MoSTe [Cm, #8] by rVV10 → lowest optical phonon frequency at Γ (imaginary shown as negative) 75.90 cm⁻¹
Cu2HgSiSe3S [Cm, #8], Cu monovacancy (V_Cu) by DFT-HSE06 → (0/−1) level relative to the valence band maximum 0.05 eV, (0/−1) level's depth below the conduction band minimum 1.03 eV
CuNpF6 [P-1, #2] by r²SCAN+U → F 2p PDOS per atom integrated over occupied states 5.5, occupied F 2p band centre relative to the VBM -4.27 eV
BaSrBiF2 [I4mm, #107] by r²SCAN+rVV10 → ratio of absorption cross-section to particle volume for a small sphere suspended in water at wavelengths of 400 to 700 nm 22 μm²/μm³, ratio of absorption cross-section to particle volume for a small sphere suspended in water at wavelengths of 700 to 1350 nm 18 μm²/μm³
indium (110) [I4/mmm]/lutetium orthovanadate (110) [I41/amd] interface by r²SCAN+rVV10 → minimum distance across the interface d_min 2.38 Å, interface dipole potential -0.74 eV
amorphous Si0.89Al0.11O0.205N1.16 by r²SCAN+rVV10 (remark: a learned potential made the glass) → amorphous limit of thermal conductivity (Cahill–Pohl) at room temperature 1.6 W/m-K, Cahill minimum lattice thermal conductivity κ_min at high temperature 2.3 W/m-K, longitudinal elastic wave speed 9.61 km s⁻¹, shear wave speed 5.52 km s⁻¹
Cs3KAu2O [Immm, #71] by DFT-r2SCAN → computed bandgap energy 0.49 eV
C17H14N2O3 [P-1, #2] by r²SCAN+rVV10 → hull distance 195 meV atom⁻¹, cohesive energy per atom 5.23 eV/atom, ρ 1.50 g/cm3